Calculated properties

vdW-DF2 run on tetragonal ZrPtPd2 [P4/mmm] finished: volume of the conventional unit cell = 71.39 Å³, number of atoms in the cell = 4
DFT (PBEsol) run on cubic ZrAl7 [Fm-3m] finished: volume of the conventional unit cell (Z = 4) = 539.5 Å³
DFT-LDA run on tetragonal RbK3O2 [P-4m2] finished: volume of the conventional unit cell = 122.5 Å³, number of atoms in the cell = 6
rVV10 run on monoclinic InAlCl6 [C2] finished: volume of the conventional unit cell (16 atoms) = 395.4 Å³
r2SCAN meta-GGA run on orthorhombic Sc3RuC4 [Immm] finished: volume of the conventional unit cell = 184.5 Å³, number of atoms in the cell = 16
r2SCAN+rVV10 run on tetragonal Pt4CoAl5 [P4/mmm] finished: volume of the conventional unit cell = 137.6 Å³, number of atoms in the cell = 10
PBE+D3(BJ) run on trigonal In4TeSe2S [P3m1] finished: volume of the conventional unit cell (8 atoms) = 239.0 Å³
DFT (PBE) run on cubic Fe3N4 [Fd-3m] finished: volume of the conventional unit cell = 502.3 Å³, number of formula units Z = 8
HSE06 hybrid DFT run on tetragonal Sc2Co9Ga [P4/mmm] finished: volume of the conventional unit cell = 162.3 Å³, number of formula units Z = 1, volume per atom = 13.53 Å³
DFT (PBEsol) run on BaNi2GeAs [Cm] finished: volume of the conventional unit cell = 195.5 Å³, number of atoms in the cell = 10, volume per atom = 19.55 Å³
PET-OMat-S (machine-learned potential) run on trigonal GeSiCSn [P3m1] finished: volume of the conventional unit cell = 75.93 Å³, number of formula units Z = 1
PET-MAD-S 1.6 (machine-learned potential) run on tetragonal BaCdPt [P4/nmm] finished: volume of the conventional unit cell = 164.2 Å³, number of atoms in the cell = 6
MACE-MPA-0 (machine-learned potential) run on tetragonal BiNbSe4 [P-4m2] (remark: doubtful) finished: volume of the conventional unit cell = 148.3 Å³, number of atoms in the cell = 6
r2SCAN meta-GGA run on tetragonal TaNb4Fe4P4 [I4/m] finished: volume of the conventional unit cell = 354.1 Å³, number of atoms in the cell = 26, volume per atom = 13.62 Å³
HSE06 hybrid DFT run on triclinic La3ThW6O24 [P1] finished: volume of the conventional unit cell = 1025 Å³, number of formula units Z = 2
r2SCAN meta-GGA run on rhombohedral Fe2Ir3 [R-3m] finished: volume of the conventional unit cell (hexagonal axes, 15 atoms) = 202.7 Å³